Simulation summary

antiperovskite Ti3AlC | r2SCAN | unit cell volume (Z = 1): 72.54 Å³ | volume per atom: 14.51 Å³
monoclinic Rb2Sc2TiS6 (C2/m, #12) | r²SCAN+rVV10 | unit cell volume (Z = 2): 542.7 Å³
trigonal ZrBr (P3m1, #156) | PBE | unit cell volume (Z = 2): 111.8 Å³
monoclinic Ni3Os2Si2O12 (C2/m, #12) | PBE | unit cell volume (38 atoms): 365.2 Å³
rhombohedral Ba3GeSeS4 (R3m, #160) | rev-vdW-DF2 | unit cell volume (hexagonal axes): 798.1 Å³ | number of atoms in the cell: 27 | volume per atom: 29.56 Å³
tetragonal YAg2P2 (I4/mmm, #139) | r2SCAN | unit cell volume (10 atoms): 186.0 Å³
monoclinic InAlTe3 (Cc, #9) | PBEsol | unit cell volume: 662.6 Å³ | number of formula units Z: 4 | volume per atom: 33.13 Å³
rock-salt GeSe (Fm-3m) | RPBE | unit cell volume (Z = 4): 193.1 Å³ | volume per atom: 24.14 Å³
orthorhombic K2PbSb2 (Ibam, #72) | PET-MAD-S 1.6 (machine-learned potential) | unit cell volume: 854.9 Å³ | number of formula units Z: 4 | volume per atom: 42.74 Å³
wurtzite BP (P63mc) | WC | unit cell volume (4 atoms): 47.28 Å³
Sc2SiO2 (I4/mmm) | r2SCAN | unit cell volume: 156.8 Å³ | number of formula units Z: 2 | volume per atom: 15.68 Å³
Na3H2At (I4/mmm) | r2SCAN | unit cell volume (Z = 2): 253.3 Å³ | volume per atom: 21.11 Å³
monoclinic Na4Al3Ge3O12(NO2) (Cc, #9) | r2SCAN | unit cell volume (Z = 4): 1500 Å³
triclinic Na3CuAl4O8 (P1, #1) | HSE06 | unit cell volume (Z = 1): 196.3 Å³ | volume per atom: 12.27 Å³
tetragonal Ba4Zn (I4/m, #87) | HSE06 | unit cell volume: 524.9 Å³ | number of atoms in the cell: 10
trigonal Sr2CaTe3 (P-3m1, #164) | r2SCAN | unit cell volume (Z = 1): 216.0 Å³